Calculated properties

| formula | space group | theory | result |
|---|---|---|---|
| LiCu2F6 | P42/mnm | r²SCAN | single-crystal elastic constant C11 110 GPa; single-crystal elastic constant C12 76.3 GPa; single-crystal elastic constant C13 60.7 GPa; single-crystal elastic constant C33 178 GPa; single-crystal elastic constant C44 23.2 GPa; single-crystal elastic constant C66 65.3 GPa |
| Bi2CuPtO6 | P21/c | r²SCAN | single-crystal elastic constant C44 52.2 GPa; single-crystal elastic constant C55 51.0 GPa; single-crystal elastic constant C66 50.8 GPa; single-crystal elastic constant C15 -2.1 GPa; single-crystal elastic constant C25 5.9 GPa; single-crystal elastic constant C35 1.2 GPa |
| Sc2ZrAl6 | P6/mmm | r²SCAN | single-crystal elastic constant C11 211 GPa; single-crystal elastic constant C12 57.5 GPa; single-crystal elastic constant C13 50.3 GPa; single-crystal elastic constant C33 157 GPa; single-crystal elastic constant C44 88.9 GPa |
| SrY4Se5 | R-3m | r2SCAN+rVV10 | single-crystal elastic constant C11 122 GPa; single-crystal elastic constant C12 45.2 GPa; single-crystal elastic constant C13 59.2 GPa; single-crystal elastic constant C33 113 GPa; single-crystal elastic constant C44 62.7 GPa; single-crystal elastic constant C14 31.6 GPa |
| alpha-cadmium sulphate | Pmn21 | r²SCAN | single-crystal elastic constant C11 163 GPa; single-crystal elastic constant C12 59.1 GPa; single-crystal elastic constant C13 68.9 GPa; single-crystal elastic constant C22 95.0 GPa; single-crystal elastic constant C23 28.8 GPa; single-crystal elastic constant C33 99.2 GPa |
| lithium azide | C2/m | r²SCAN | single-crystal elastic constant C46 -3.4 GPa |
| MgFeP2O7 | P-1 | r2SCAN+U | single-crystal elastic constant C44 48.8 GPa; single-crystal elastic constant C55 65.3 GPa; single-crystal elastic constant C66 75.3 GPa; single-crystal elastic constant C14 2.6 GPa; single-crystal elastic constant C15 28.1 GPa; single-crystal elastic constant C16 -6.0 GPa |
| Sr2Pd6Sn | C2/m | r²SCAN | single-crystal elastic constant C46 -5.7 GPa |
| ordered Ga0.5Al1.5O3 | R-3 | r²SCAN | single-crystal elastic constant C11 475 GPa; single-crystal elastic constant C12 171 GPa; single-crystal elastic constant C13 126 GPa; single-crystal elastic constant C33 468 GPa; single-crystal elastic constant C44 129 GPa; single-crystal elastic constant C14 -21.7 GPa |
| Mg5Te4S | P3m1 | r2SCAN+rVV10 and r2SCAN | single-crystal elastic constant C11 59.8 GPa; single-crystal elastic constant C12 33.1 GPa; single-crystal elastic constant C13 29.1 GPa; single-crystal elastic constant C33 66.3 GPa; single-crystal elastic constant C44 11.5 GPa; single-crystal elastic constant C14 -0.5 GPa |
| NbMnFe4 | F-43m | r²SCAN | single-crystal elastic constant C11 281 GPa; single-crystal elastic constant C12 101 GPa; single-crystal elastic constant C44 108 GPa |
| RbBaPS4 | Pnma | r2SCAN+rVV10 | single-crystal elastic constant C44 14.6 GPa; single-crystal elastic constant C55 14.6 GPa; single-crystal elastic constant C66 7.0 GPa |
| BaLaON | Pmc21 | r²SCAN | single-crystal elastic constant C11 93.5 GPa; single-crystal elastic constant C12 69.9 GPa; single-crystal elastic constant C13 53.1 GPa; single-crystal elastic constant C22 84.4 GPa; single-crystal elastic constant C23 53.9 GPa; single-crystal elastic constant C33 50.3 GPa |
| ordered Mg0.5Cd0.5O | I-42d | r²SCAN | single-crystal elastic constant C11 142 GPa; single-crystal elastic constant C12 108 GPa; single-crystal elastic constant C13 106 GPa; single-crystal elastic constant C33 124 GPa; single-crystal elastic constant C44 54.3 GPa; single-crystal elastic constant C66 50.4 GPa |
| BaTi2O5 | C2 | r²SCAN | single-crystal elastic constant C46 -15.6 GPa |
| CH4Co2O7P2 | C2/c | r2SCAN+rVV10 | single-crystal elastic constant C46 1.8 GPa |
| ZrPd6Au5 | Cmmm | r²SCAN | single-crystal elastic constant C11 213 GPa; single-crystal elastic constant C12 134 GPa; single-crystal elastic constant C13 157 GPa; single-crystal elastic constant C22 218 GPa; single-crystal elastic constant C23 153 GPa; single-crystal elastic constant C33 206 GPa |
| Li2SnS3 | C2/c | r²SCAN | single-crystal elastic constant C46 3.8 GPa |
| PdSiSe3 | C2/m | r2SCAN+rVV10 | single-crystal elastic constant C11 33.3 GPa; single-crystal elastic constant C12 10.5 GPa; single-crystal elastic constant C13 13.3 GPa; single-crystal elastic constant C22 129 GPa; single-crystal elastic constant C23 16.7 GPa; single-crystal elastic constant C33 28.5 GPa |
| SrLa3Se4 | Cmmm | r2SCAN+rVV10 | single-crystal elastic constant C11 114 GPa; single-crystal elastic constant C12 17.4 GPa; single-crystal elastic constant C13 72.2 GPa; single-crystal elastic constant C22 170 GPa; single-crystal elastic constant C23 16.5 GPa; single-crystal elastic constant C33 114 GPa |
| SrMg2P2 | P-3m1 | r²SCAN | single-crystal elastic constant C11 118 GPa; single-crystal elastic constant C12 33.9 GPa; single-crystal elastic constant C13 28.3 GPa; single-crystal elastic constant C33 108 GPa; single-crystal elastic constant C44 49.0 GPa; single-crystal elastic constant C14 3.0 GPa |
| YCuGa4 | Cmcm | r²SCAN | single-crystal elastic constant C11 148 GPa; single-crystal elastic constant C12 47.0 GPa; single-crystal elastic constant C13 70.4 GPa; single-crystal elastic constant C22 153 GPa; single-crystal elastic constant C23 49.8 GPa; single-crystal elastic constant C33 140 GPa |
| Ba3W2O9 | R-3c | r²SCAN | single-crystal elastic constant C11 158 GPa; single-crystal elastic constant C12 64.6 GPa; single-crystal elastic constant C13 33.1 GPa; single-crystal elastic constant C33 127 GPa; single-crystal elastic constant C44 9.1 GPa; single-crystal elastic constant C14 -2.9 GPa |
| LaZn3Ga3 | P21/m | r²SCAN | single-crystal elastic constant C44 66.1 GPa; single-crystal elastic constant C55 47.0 GPa; single-crystal elastic constant C66 22.8 GPa; single-crystal elastic constant C15 -0.1 GPa; single-crystal elastic constant C25 -1.2 GPa; single-crystal elastic constant C35 -3.8 GPa |
| PbMoO3(SeO3) | P-1 | r²SCAN | single-crystal elastic constant C44 23.7 GPa; single-crystal elastic constant C55 16.3 GPa; single-crystal elastic constant C66 24.2 GPa; single-crystal elastic constant C14 0.2 GPa; single-crystal elastic constant C15 -3.4 GPa; single-crystal elastic constant C16 -3.9 GPa |
| CaRh4P3 | P4/mmm | r²SCAN | single-crystal elastic constant C11 286 GPa; single-crystal elastic constant C12 152 GPa; single-crystal elastic constant C13 95.2 GPa; single-crystal elastic constant C33 259 GPa; single-crystal elastic constant C44 72.7 GPa; single-crystal elastic constant C66 149 GPa |
| PtCrTiO6 | P42nm | r²SCAN | single-crystal elastic constant C11 298 GPa; single-crystal elastic constant C12 229 GPa; single-crystal elastic constant C13 188 GPa; single-crystal elastic constant C33 447 GPa; single-crystal elastic constant C44 104 GPa; single-crystal elastic constant C66 237 GPa |
| AgTaO2(SeO3) | Pbcm | r²SCAN | single-crystal elastic constant C44 49.2 GPa; single-crystal elastic constant C55 36.4 GPa; single-crystal elastic constant C66 15.8 GPa |
| CrSnO4 | P21/c | r2SCAN+U | single-crystal elastic constant C11 315 GPa; single-crystal elastic constant C12 185 GPa; single-crystal elastic constant C13 144 GPa; single-crystal elastic constant C22 306 GPa; single-crystal elastic constant C23 178 GPa; single-crystal elastic constant C33 391 GPa |
| Ba4As2O | Cmce | r2SCAN+rVV10 | single-crystal elastic constant C44 22.5 GPa; single-crystal elastic constant C55 31.2 GPa; single-crystal elastic constant C66 19.7 GPa |
| Fe3Rh2Pt3 | Immm | r²SCAN | single-crystal elastic constant C11 306 GPa; single-crystal elastic constant C12 197 GPa; single-crystal elastic constant C13 190 GPa; single-crystal elastic constant C22 288 GPa; single-crystal elastic constant C23 166 GPa; single-crystal elastic constant C33 288 GPa |
| La(SO4)Cl | P21/c | r²SCAN | single-crystal elastic constant C44 25.0 GPa; single-crystal elastic constant C55 24.3 GPa; single-crystal elastic constant C66 28.4 GPa; single-crystal elastic constant C15 1.0 GPa; single-crystal elastic constant C25 7.6 GPa; single-crystal elastic constant C35 1.7 GPa |